First-principles data

r²SCAN with HSE06 band edges run on Nb₂ZnBa₃O₉ (P3̄m1), interstitial H atom finished: ZPL energy for hole capture by the 0 charge state = 3.89 eV, Franck–Condon relaxation energy on hole trapping by the 0 charge state = 0.82 eV, ⟨ħω⟩ (h⁺ capture, initial q = 0) = 77 meV, lower limit of the Huang-Rhys parameter for hole capture at q = 0 = 10.6, ΔEb (classical, nonradiative hole capture, q = 0) = 2.88 eV, peak photon energy emitted if hole capture by the 0 charge state is radiative = 3.07 eV
r²SCAN run on HfZr2TiO (P4/mmm) finished: perceptual lightness L* = 82, a* = -1, CIELAB b* = 2, chroma C* = 2
r²SCAN run on MgCaLi₂Cl₆ (R3) finished: calculated electronic band gap = 6.5 eV
r²SCAN+rVV10 run on BiAu₂Ba₂Sb (P6̄m2) (remark: metallic, and in good metals electrons carry most of the heat) finished: K/μ = 1.74, longitudinal wave velocity = 3.16 km/s, vt = 1.80 km/s, Debye-averaged speed of sound = 2.00 km/s, ΘD = 189 K, κL,min = 0.38 W/m·K
r²SCAN run on NaSr3Be3(BO3)3F4 (R3m) finished: electron Fröhlich parameter αe = 3.61, conduction-band polaron binding energy = 195 meV, conduction-band polaron mass = 1.2 m_e, Frohlich coupling strength for holes = 6.98, ⟨ħω_LO⟩ = 51 meV
r²SCAN run on YNiRhSn (F-43m) finished: average Bader charge of Y = 1.61 e, average Bader charge of Ni = -0.48 e, average Bader charge of Rh = -1.14 e, average Bader charge of Sn = 0.01 e
r²SCAN+rVV10 run on BiSbAs (C2/m) finished: mean ε2 over 800–2500 nm (interband only, no Drude term) = 45
HSE06 with spin–orbit coupling run on HfZr2N4 (Cmcm) finished: undoped Seebeck coefficient α at 600 K (scattering rate ∝ DOS) = -381 μV K⁻¹, undoped Seebeck coefficient α at 900 K (scattering rate ∝ DOS) = -290 μV K⁻¹